Q: What does r²SCAN+rVV10 give for trigonal SrMg2Sb2(0001) with an orthorhombic ZnSb(010) overlayer?
A: The ideal work of separation (W_sep) is 0.63 J m⁻², the minimum interfacial distance is 2.62 Å and the interface dipole barrier is 0.88 eV.

Task: estimate the HSEsol result for Sb2AsSe2 (space group C2/m).
Answer: calculated widest band gap in the vicinity of the Fermi level 0.260 eV and calculated energy separation between the highest filled and lowest empty states 0.260 eV

Task: estimate the r²SCAN+rVV10 shifted to the HSE06 gap result for C20H10N4O4 (space group Cmce).
Answer: calculated absorption onset energy minus bandgap 0.90 eV, direct-transition absorption onset at α = 10 × 10⁴ cm⁻¹ 4.54 eV, linear absorption coefficient (direct transitions, 589 nm) 0.00 per μm and maximum theoretical PV efficiency for a 0.5-micrometer-thick absorber (direct absorption only) 2.8 %

Task: estimate the r2SCAN result for ZnIrY (space group Cmcm).
Answer: interband contribution to ε2 at 3 eV 14 and interband contribution to ε2 at 5 eV 6.8

Task: estimate the r²SCAN+rVV10 shifted to the HSE06 gap result for UBa2Tl3Te6 (space group C2/m).
Answer: calculated absorption onset energy minus bandgap 0.16 eV, direct-transition absorption onset at α = 10 × 10⁴ cm⁻¹ 1.26 eV, linear absorption coefficient (direct transitions, 589 nm) 14 per μm and maximum theoretical PV efficiency for a 0.5-micrometer-thick absorber (direct absorption only) 26.6 %

Q: What does r2SCAN give for PtMnBr6 (space group R-3)?
A: The net spin moment is 0.00 μB per atom.

Task: estimate the HSE06 result for an Ag-on-In antisite (Ag_In) in AgInS2O8 (space group C2/m) (remark: further charges may be stable).
Answer: (1−/2−) level relative to the valence band maximum 1.83 eV and (1−/2−) level's depth below the conduction band minimum 2.48 eV

Q: What does HSE06 with spin–orbit coupling give for the In0.9375Al0.0625P/In0.8125Al0.1875P interface on InP(001)?
A: The conduction band discontinuity ΔEc (positive if higher in In0.8125Al0.1875P) is 0.168 eV, the valence band discontinuity ΔEv (positive if higher in In0.9375Al0.0625P) is 0.024 eV, the calculated band gap Eg of In0.9375Al0.0625P is 1.483 eV and the calculated band gap Eg of In0.8125Al0.1875P is 1.676 eV.

Q: What does r²SCAN+rVV10 give for PuAgFrS3 (space group Cmcm)?
A: The modulus of the Pu atomic spin moment with SO coupling is 3.91 μB and the net spin magnetic moment including spin–orbit interaction is 3.86 μB per formula unit.

Task: estimate the r2SCAN result for SnGa2Ba8 (space group C2/m).
Answer: net spin moment 0.18 μB per atom

Task: estimate the r²SCAN+rVV10 result for P4/mmm FePt(101) on C2/c SrGa4O7(100).
Answer: minimum interfacial distance 1.96 Å and interface dipole barrier -0.96 eV

Task: estimate the r2SCAN result for a configurationally random alloy of SrZr0.25Sn0.75O3 (space group Pnma).
Answer: E_form -2.77 eV atom⁻¹

Task: estimate the r2SCAN result for Ba5Sb2P2 (space group Cc).
Answer: average volume per atom 37.2 Å^3/atom

Task: estimate the r2SCAN result for BiAu3Pd4 (space group I4/mmm) (remark: elastically unstable).
Answer: calculated density 14.8 g cm⁻³

Task: estimate the r2SCAN result for In2AgCuPd2Zr2 (space group P-4m2).
Answer: Drude plasma energy 3.7 eV, root-mean-square Fermi velocity 0.50 ×10⁶ m/s, sum of the spin-up and spin-down DOS at the Fermi energy 0.36 per eV per atom, electron–phonon coupling constant λ 0.36, transport electron-phonon coupling constant 0.39 and λtr-weighted median phonon energy 9.0 meV

Q: What does HSE06 give for CoMgBaN2 (space group C2/m)?
A: The calculated minimum direct band gap is 1.72 eV.

Q: What does r2SCAN give for Sc3MgO (space group Pm-3m)?
A: The electron-phonon resistivity at 300 K is 28.0 μΩ·cm.

Task: estimate the r²SCAN+rVV10 result for a configurationally random alloy of Mo0.75Cr0.25Te2 (space group P6_3/mmc).
Answer: average Mo–Te nearest-neighbor distance 2.73 Å and average Cr–Te nearest-neighbor distance 2.69 Å

Q: What does r2SCAN give for Ti4N5 (space group I4/m)?
A: The calculated E_gap is 0.00 eV.

Task: estimate the r2SCAN result for Mo4W2Nb3 (space group P-3m1) (remark: metallic, and in good metals electrons carry most of the heat).
Answer: electronic thermal conductivity κe at 300 K estimated using the Wiedemann-Franz law 140 W/(m·K), B/G 2.35, vl 5.82 km/s, transverse elastic wave velocity vt 3.03 km/s, average acoustic velocity 3.39 km/s, Debye temp. 398 K and minimum phonon thermal conductivity 1.0 W/(m·K)

Task: estimate the HSE06 with spin–orbit coupling result for conduction electrons in Ba2Ge (space group Pnma).
Answer: absolute Seebeck coefficient S(T = 900 K) at doping level N = 1e+18 cm⁻³ -71 μV/K, absolute Seebeck coefficient S(T = 900 K) at doping level N = 1e+19 cm⁻³ -193 μV/K, absolute Seebeck coefficient S(T = 900 K) at doping level N = 1e+20 cm⁻³ -164 μV/K and absolute Seebeck coefficient S(T = 900 K) at doping level N = 1e+21 cm⁻³ -80 μV/K

Q: What does r²SCAN+rVV10 give for Hf2NbSe6 (space group C2/m)?
A: The exfoliation energy per unit area is 18.7 meV/Å², the exfoliation energy per atom is 73 meV per atom, the interlayer binding energy for an energetically more favourable stacking is 21.1 meV/Å², the single-layer electronic density of states at the Fermi energy is 0.36 per eV per atom and the monolayer work function is 5.22 eV.

Task: estimate the r²SCAN+rVV10 result for orthorhombic Cs2P3(001) with a tetragonal TeO2(101) overlayer.
Answer: ideal work of separation (W_sep) 0.34 J m⁻², minimum interfacial distance 2.92 Å and interface dipole barrier 1.80 eV

Task: estimate the r2SCAN result for MnY2C4 (space group P-1).
Answer: Fermi-level DOS projected onto Y 4d orbitals (per eV per Y atom) 0.23, Fermi-level DOS projected onto Mn 3d orbitals (per eV per Mn atom) 0.57 and Fermi-level DOS projected onto C 2p orbitals (per eV per C atom) 0.16

Q: What does r²SCAN+rVV10 give for MoSi2O7 (space group P6_3/mmc)?
A: The net spin moment is 0.00 μB per atom.

Task: estimate the r2SCAN result for Pd2Au2Zn3 (space group C2/m).
Answer: shear modulus of elasticity 38.6 GPa, tensile modulus 106 GPa, Poisson ratio 0.37, calculated density 12 g cm⁻³, K 130 GPa and universal anisotropy factor AU 2.0

Task: estimate the r2SCAN result for AgRhTi4 (space group P4/mmm).
Answer: shear modulus of elasticity 65.7 GPa, tensile modulus 171 GPa, Poisson ratio 0.30, calculated density 6.86 g cm⁻³, K 141 GPa and universal anisotropy factor AU 0.73

Task: estimate the r2SCAN result for GaInHf4C2 (space group P-6m2).
Answer: real permittivity ε′ at 633 nm 3.6 and imaginary part of the dielectric function at 633 nm 20

Q: What does B3PW91 give for SiAsS3 (space group C2/m)?
A: The calculated E_gap is 2.81 eV.

Q: What does r2SCAN give for SrNiGe2 (space group R-3m)?
A: The EFG Vzz (Sr) is 0.71 ×10²¹ V/m², the quadrupole asymmetry parameter for strontium is 0.00, the absolute value of the nuclear quadrupole coupling constant of strontium is 5.22 MHz, the highest zero-field quadrupole resonance frequency of the Sr nuclei is 0.870 MHz, the EFG Vzz (Ni) is -1.13 ×10²¹ V/m² and the quadrupole asymmetry parameter for nickel is 0.00.

Task: estimate the r2SCAN result for Ni2SiO4 spinel (+1.6% biaxial strain in the (110) plane).
Answer: net spin moment 0.57 μB per atom

Q: What does r²SCAN+U give for Ir2NiF8 (space group C2/m)?
A: The EFG Vzz (Ni) is -4.35 ×10²¹ V/m², the absolute value of the nuclear quadrupole coupling constant of nickel is 17.1 MHz and the highest zero-field quadrupole resonance frequency of the Ni nuclei is 8.54 MHz.